* HgZn2S3 (space group Cmc21): r²SCAN with spin-orbit coupling Rashba coefficient of the conduction edge in r2SCAN 0.02 eV Å, valley splitting of the valence edge in r2SCAN 0.000 meV
* Hg3In2Te5Br2 (space group Imm2): r²SCAN with spin-orbit coupling Rashba coefficient of the conduction edge in r2SCAN 1.14 eV Å, share of the conduction edge's spins on one axis in r2SCAN 94 %, overall share of the conduction edge's spins on one axis in r2SCAN 94 %, valley splitting of the valence edge in r2SCAN 0.000 meV